{"formula": "β-Al0.75Ga1.25O3/β-Al0.5Ga1.5O3 interface grown on β-Ga2O3(−201)", "xc": "a dielectric-dependent hybrid + SOC", "E_c(β-Al0.5Ga1.5O3) - E_c(β-Al0.75Ga1.25O3) [eV]": -0.236, "theoretical band gap E_g of β-Al0.75Ga1.25O3 [eV]": 5.731, "theoretical band gap E_g of β-Al0.5Ga1.5O3 [eV]": 5.409}